First-principles data

According to r2SCAN meta-GGA, CsLaMnS3 in Cmcm, orthorhombic has a ⟨μ_spin(Mn)⟩ including induced moments of 4.92 μB. At the r2SCAN+U level, K2CuPt2O6 in C2/m, monoclinic shows a ⟨μ_spin(Cu)⟩ including induced moments of 1 μB. At the r2SCAN meta-GGA level, Ra2MgPaO6 in Fm-3m, cubic shows a ⟨μ_spin(O)⟩ including induced moments of 0.17 μB. At the r2SCAN meta-GGA level, Ba2Mn2As2O in C2/m, monoclinic shows a ⟨μ_spin(Mn)⟩ including induced moments of 5 μB. According to r2SCAN+U, NiGa(BO3)2 in P-1, triclinic has a ⟨μ_spin(Ni)⟩ including induced moments of 1 μB. At the r2SCAN meta-GGA level, ZrMnNiSi2 in I-4m2, tetragonal shows a ⟨μ_spin(Mn)⟩ including induced moments of 3.03 μB. According to r2SCAN+U, Li2MnCl4 in Imma has a ⟨μ_spin(Mn)⟩ including induced moments of 5 μB. According to r2SCAN+U, Mg2TaVO6 in P21/m, monoclinic has a ⟨μ_spin(V)⟩ including induced moments of 2 μB. At the r2SCAN meta-GGA level, MoRuP in Pnma shows a ⟨μ_spin(Mo)⟩ including induced moments of 0.70 μB. At the r2SCAN meta-GGA level, CrMn5 in Cmmm, orthorhombic shows a ⟨μ_spin(Cr)⟩ including induced moments of 3.43 μB. According to r2SCAN meta-GGA, ScHfCu4 in P4/mmm, tetragonal has a ⟨μ_spin(Hf)⟩ including induced moments of 0.25 μB. At the r2SCAN+U+rVV10 level, Cs3Fe2Cl9 in P63/mmc shows a ⟨μ_spin(Fe)⟩ including induced moments of 5 μB.